Calculations on KMn2Ti2O7 [Imm2] with r2SCAN+U yield a unit cell volume of 302.9 Å³ and a number of formula units Z of 2. Calculations on Sc2Zn2Sn [C2/m] with PBEsol yield a unit cell volume of 185.4 Å³, a number of atoms in the cell of 10 and a volume per atom of 18.54 Å³. With r2SCAN+rVV10, we obtain for Al$_{2}$Mg$_{2}$SSe$_{4}$ [P$\bar{3}$m1] a volume of the unit cell (Z = 1) of 202.1 Å³. With PET-MAD-S 1.6 (machine-learned potential), we obtain for Cl$_{6}$SiSr [Fm$\bar{3}$m] a cell volume V (Z = 4) of 1053 Å³ and a volume per atom of 32.91 Å³. Calculations on Ho3Au3Bi4 [I-43d] with PBE yield a unit-cell volume of 1042 Å³ and a number of formula units Z of 4. Calculations on AgAsLa [P6$_{3}$/mmc] with LDA yield a unit cell volume (6 atoms) of 134.4 Å³. Calculations on Sr3AlO4F [I4/mcm] with r²SCAN yield a unit cell volume (Z = 4) of 509.0 Å³. Calculations on Hf$_{2}$O$_{9}$V$_{2}$ [C2/m] with r2SCAN+U yield a unit cell volume (Z = 2) of 374.7 Å³. Calculations on SiTe [R3m] with r²SCAN yield a unit cell volume (hexagonal axes, Z = 3) of 151.8 Å³. Calculations on Ni$_{3}$Te$_{4}$ [C2/m] with r2SCAN+rVV10 yield a volume of the unit cell (Z = 2) of 280.4 Å³ and a volume per atom of 20.03 Å³. With r²SCAN, we obtain for Pb4GeSn3 [Cm] a volume of the unit cell (16 atoms) of 590.4 Å³. Calculations on Cl$_{3}$CsPb [Pnma] with MACE-MPA-0+D3(BJ) (machine-learned potential) yield a cell volume of 664.9 Å³ and a number of formula units Z of 4. With r2SCAN+D3(BJ), we obtain for AsB$_{2}$In$_{3}$Sb$_{4}$ [Imm2] a unit cell volume of 521.7 Å³ and a number of atoms in the cell of 20. Calculations on γ-CaO$_{4}$S [P6$_{2}$22] with PBEsol yield a cell volume of 262.2 Å³ and a number of formula units Z of 3. With r²SCAN, we obtain for GaNaO$_{2}$ [R$\bar{3}$m] a unit-cell volume (hexagonal axes, Z = 3) of 122.4 Å³. Calculations on CsN$_{2}$Sb [Fd$\bar{3}$m] with OFR2 yield a cell volume V of 711.0 Å³ and a number of atoms in the cell of 32. With r2SCAN+rVV10, we obtain for cubic perovskite Cl$_{3}$KMg a volume of the unit cell (Z = 1) of 120.2 Å³. Calculations on O$_{6}$TeW [P2/m] with PBEsol yield a unit cell volume (Z = 3) of 354.5 Å³ and a volume per atom of 14.77 Å³. With r²SCAN, we obtain for Sb$_{3}$Sc$_{4}$Se [Cmmm] a unit cell volume of 387.2 Å³, a number of formula units Z of 2 and a volume per atom of 24.20 Å³. Calculations on IrO$_{5}$W [Amm2] with PBEsol yield a unit cell volume (14 atoms) of 182.6 Å³. With optPBE-vdW, we obtain for Fe$_{3}$Pd$_{5}$Pt$_{2}$ [P4/mmm] a unit cell volume (Z = 1) of 146.6 Å³. With r²SCAN, we obtain for rock-salt CrN (remark: not the ground state; doubtful) a unit cell volume (8 atoms) of 73.66 Å³. With optB88-vdW, we obtain for Rh$_{2}$Ta [Cmmm] a cell volume of 182.8 Å³ and a number of formula units Z of 4. Calculations on Ge$_{2}$IrY [Immm] with r²SCAN yield a unit cell volume of 606.1 Å³ and a number of atoms in the cell of 32.